Calculated properties

BaSn2S5 (space group Pccn) by LAK -> cell volume 862.4 Å³, number of formula units Z 4, volume per atom 26.95 Å³
NaAu5 (space group P6/mmm) by r2SCAN -> cell volume (6 atoms) 122.9 Å³
RbK3Pt2C4 (space group P6_3mc) by r2SCAN -> cell volume 485.6 Å³, number of formula units Z 2
SrMg3O4 (space group Pm-3m) by MACE-MPA-0 (machine-learned potential) -> cell volume (8 atoms) 97.87 Å³, volume per atom 12.23 Å³
AlBNP (space group Pmc21) by PBEsol -> cell volume (8 atoms) 92.10 Å³, volume per atom 11.51 Å³
RbBaH3 (space group P4/nmm) by r2SCAN -> cell volume 216.8 Å³, number of atoms in the cell 10, volume per atom 21.68 Å³
ZrCoP (space group P6_3/mmc) by r2SCAN -> cell volume 87.72 Å³, number of atoms in the cell 6
SrCu4Ag (space group F-43m) by BLYP -> cell volume 423.8 Å³, number of atoms in the cell 24, volume per atom 17.66 Å³
Ta5Ru6Pd (space group Immm) by r2SCAN -> cell volume (24 atoms) 372.2 Å³
CoPd2Ni2 (space group R3m) by PET-OMat-S (machine-learned potential) -> cell volume (hexagonal axes, 15 atoms) 192.3 Å³, volume per atom 12.82 Å³
La2Rh2Pb (space group P4/mbm) by r2SCAN -> cell volume (10 atoms) 237.4 Å³, volume per atom 23.74 Å³
Li2CaSnO4 (space group P-3m1) by LDA -> cell volume 100.6 Å³, number of formula units Z 1, volume per atom 12.57 Å³
Ca4Mg4Sn3Ge (space group I4mm) by r2SCAN -> cell volume 637.1 Å³, number of atoms in the cell 24, volume per atom 26.54 Å³
CdMg3Se2STe (space group Cm) by vdW-DF3-opt1 -> cell volume 437.5 Å³, number of formula units Z 2
AuZn5 (space group P2_1/m) by PBEsol -> cell volume (12 atoms) 175.0 Å³
YCoPO (space group P4/nmm) by r2SCAN -> cell volume (Z = 2) 115.4 Å³
LaNiPdAl (space group R3m) by r2SCAN -> cell volume (hexagonal axes) 236.8 Å³, number of formula units Z 3
SmTbBr3 (space group C2/m) by r2SCAN+rVV10 -> cell volume 603.0 Å³, number of atoms in the cell 20, volume per atom 30.15 Å³
SnFBr (space group P4/nmm) by vdW-DF-C09 -> cell volume 127.0 Å³, number of formula units Z 2
diniobium pentoxide (space group Cmmm) by SevenNet-l3i5 (machine-learned potential) -> cell volume (14 atoms) 202.1 Å³
stannous selenide (space group P2_1/m) by r2SCAN+rVV10 -> cell volume (4 atoms) 107.2 Å³
rock-salt SrSe (space group Fm-3m) by PBEsol -> cell volume (Z = 4) 239.0 Å³, volume per atom 29.87 Å³
SnSi3 (space group C2/m) by PBEsol -> cell volume 369.1 Å³, number of formula units Z 4
BaYSe2H (space group P4/mmm) by HSE06 -> cell volume 131.8 Å³, number of formula units Z 1